[MACE-MPA-0 (machine-learned potential)] Ti₃NbSi₈ (Cm, #8): E_form = -0.5 eV per atom